When Ti2Sn (space group P63/mmc) is calculated with DFT-PBEsol, the mass density is 6.71 g/cm3 and the total density of states (TDOS) at EF is 0.32 per eV per atom.
When A15 triniobium tin (+0.5% biaxial strain in the (001) plane) is calculated with DFT-r2SCAN, the mass density is 8.834 g/cm3, the mean nearest-neighbour (NN) spacing is 2.697 Å, the smallest first-neighbour distance of tin is 2.962 Å, the longest center-to-vertex distance in the Sn coordination polyhedron is 2.972 Å and the lattice strain perpendicular to the (001) planes is -0.916 %. Experimentally, unstrained Nb3Sn (Pm-3n) has a density of 8.92 g/cm³.
We ran DFT-r2SCAN on TlLu₃N (space group Pm-3m) and found that its mass density is 12.24 g/cm3, its E_hull (compound itself excluded from the hull) is -45 meV/atom, its cohesive energy per atom is 5.04 eV per atom and its total density of states (TDOS) at EF is 0.36 per eV per atom.
We ran DFT-PBE on CsCl-type RuSi (space group Pm-3m) and found that its mass density is 8.47 g/cm3, its E_hull (compound itself excluded from the hull) is 6 meV/atom, its cohesive energy per atom is 6.29 eV per atom and its total density of states (TDOS) at EF is 0.14 per eV per atom. Experimentally, it has a density of 8.5 g/cm³ (β, B2).
When Ta₄TiC₃ (space group R-3m) is calculated with DFT-r2SCAN, the mass density is 12.99 g/cm3, the cohesive energy per atom is 8.22 eV per atom and the total density of states (TDOS) at EF is 0.202 per eV per atom.
We ran DFT-r2SCAN on IrTeSe (space group Pnma) and found that its mass density is 10.12 g/cm3, its cohesive energy per atom is 4.34 eV per atom and its total density of states (TDOS) at EF is 0.243 per eV per atom.
We ran r2SCAN+rVV10 on Cu₃Gd₃Sb₄ (space group I-43d) and found that its mass density is 8.72 g/cm3, its E_hull (compound itself excluded from the hull) is -12 meV/atom and its cohesive energy per atom is 4.49 eV per atom.
When o-diphosphorus pentoxide is calculated with DFT-r2SCAN, the mass density is 2.66 g/cm3, the E_hull (compound itself excluded from the hull) is 7 meV/atom and the cohesive energy per atom is 5.11 eV per atom. When it is measured, the density is 2.72 g/cm³ (O-form, orthorhombic). When P4O10 (phase not stated) is measured, the cohesive energy is 6734.3 kJ/mol (enthalpy of atomisation at 298.15 K).
When Ta3CAs (space group Cmcm) is calculated with DFT-r2SCAN, the mass density is 14.27 g/cm3, the E_hull (compound itself excluded from the hull) is 111 meV/atom, the cohesive energy per atom is 7.43 eV per atom and the total density of states (TDOS) at EF is 0.39 per eV per atom.
We ran r2SCAN+rVV10 on CuAuI2 (space group Cccm) and found that its mass density is 6.32 g/cm3, its E_hull (compound itself excluded from the hull) is 162 meV/atom and its cohesive energy per atom is 2.69 eV per atom.
When chalcopyrite silver aluminium selenide is calculated with DFT-PBE, the mass density is 4.81 g/cm3, the E_hull (compound itself excluded from the hull) is -45 meV/atom and the cohesive energy per atom is 3.42 eV per atom. In experiments on AgAlSe2 (I-42d), the density is 5.07 g/cm³ (chalcopyrite, X-ray).
We ran DFT-r2SCAN on Cu₂Ba₂I (space group P-6m2) and found that its mass density is 5.35 g/cm3, its E_hull (compound itself excluded from the hull) is -32 meV/atom, its cohesive energy per atom is 3.31 eV per atom and its total density of states (TDOS) at EF is 0.76 per eV per atom.
We ran rev-vdW-DF2 on ordered GeI₀.₅Cl₃.₅ (space group Cm) and found that its mass density is 2.72 g/cm3.
We ran r2SCAN+rVV10 on IrBa₃N₃ (space group P6₃/m) and found that its mass density is 6.85 g/cm3, its E_hull (compound itself excluded from the hull) is 18 meV/atom, its cohesive energy per atom is 4.76 eV per atom and its total density of states (TDOS) at EF is 0.44 per eV per atom.
We ran r2SCAN+rVV10 on LaPaO4 (space group P4/mmm) and found that its mass density is 8.64 g/cm3, its E_hull (compound itself excluded from the hull) is 39 meV/atom and its cohesive energy per atom is 7.75 eV per atom.
We ran DFT-r2SCAN on Rb2Sn2O3 (space group I213) and found that its mass density is 4.66 g/cm3, its E_hull (compound itself excluded from the hull) is -62 meV/atom and its cohesive energy per atom is 3.93 eV per atom.
We ran DFT-r2SCAN on SrEuBe2Si2 (space group P-3m1) and found that its mass density is 4.20 g/cm3, its cohesive energy per atom is 3.88 eV per atom and its total density of states (TDOS) at EF is 0.60 per eV per atom.
When TlBCl4 (space group P-421c) is calculated with DFT-r2SCAN, the mass density is 3.57 g/cm3 and the cohesive energy per atom is 3.41 eV per atom.
When AgTaRb₂Po₄ (space group C2) is calculated with r2SCAN+rVV10, the mass density is 6.80 g/cm3 and the cohesive energy per atom is 3.37 eV per atom.
We ran r2SCAN+rVV10 on Fe3Rh2Sn (space group P-3m1) and found that its mass density is 9.74 g/cm3, its E_hull (compound itself excluded from the hull) is 61 meV/atom, its cohesive energy per atom is 5.19 eV per atom and its total density of states (TDOS) at EF is 0.25 per eV per atom.
We ran r2SCAN+rVV10 on AgTl₂SbS₄ (space group C2/c) and found that its mass density is 5.90 g/cm3, its E_hull (compound itself excluded from the hull) is 65 meV/atom and its cohesive energy per atom is 3.13 eV per atom.
When SnNiMgGd (space group F-43m) is calculated with DFT-PBE, the mass density is 7.52 g/cm3, the E_hull (compound itself excluded from the hull) is 225 meV/atom, the cohesive energy per atom is 3.57 eV per atom and the total density of states (TDOS) at EF is 0.55 per eV per atom.
We ran DFT-PBE on Rh₅Ce₄Ba (space group Cmcm) and found that its mass density is 8.40 g/cm3, its E_hull (compound itself excluded from the hull) is 27 meV/atom, its cohesive energy per atom is 5.43 eV per atom and its total density of states (TDOS) at EF is 1.56 per eV per atom.
When AlMgCsF₆ (space group Imma) is calculated with DFT-PBE, the mass density is 3.71 g/cm3, the E_hull (compound itself excluded from the hull) is -40 meV/atom and the cohesive energy per atom is 4.84 eV per atom.
When rock-salt tin monoselenide is calculated with r2SCAN+rVV10, the mass density is 6.13 g/cm3, the E_hull (compound itself excluded from the hull) is 40 meV/atom, the cohesive energy per atom is 3.52 eV per atom and the total density of states (TDOS) at EF is 0.01 per eV per atom. Measurements on SnSe (Pnma) find a density of 6.18 g/cm³ (theoretical (fully dense) density) and a cohesive energy of 619 kJ/mol, or 3.21 eV per atom (heats of formation).
We ran DFT-r2SCAN on PbMgCa (space group Pnma) and found that its mass density is 5.42 g/cm3, its E_hull (compound itself excluded from the hull) is -87 meV/atom, its cohesive energy per atom is 2.78 eV per atom and its total density of states (TDOS) at EF is 0.04 per eV per atom.
We ran DFT-r2SCAN on Sb₃O₆B (space group P6₃/m) and found that its mass density is 3.97 g/cm3, its E_hull (compound itself excluded from the hull) is 25 meV/atom and its cohesive energy per atom is 4.76 eV per atom.
When W₂TaC (space group I4/mmm) is calculated with r2SCANh, the mass density is 16.79 g/cm3.
When AgS (space group P6₃/mmc) is calculated with DFT-r2SCAN, the mass density is 5.25 g/cm3, the E_hull (compound itself excluded from the hull) is 40 meV/atom, the cohesive energy per atom is 2.97 eV per atom and the total density of states (TDOS) at EF is 0.30 per eV per atom.
When sulfur dibromide (space group I4₁md) is calculated with r2SCAN+rVV10, the mass density is 3.37 g/cm3 and the cohesive energy per atom is 1.92 eV per atom.
When Ag₂KAsSe₄ (space group I-42m) is calculated with r2SCAN+rVV10, the mass density is 5.10 g/cm3, the E_hull (compound itself excluded from the hull) is 18 meV/atom and the cohesive energy per atom is 3.04 eV per atom.
When Sn₂ZrO₆ (space group P-31m) is calculated with r2SCAN+rVV10, the mass density is 6.46 g/cm3 and the cohesive energy per atom is 5.80 eV per atom.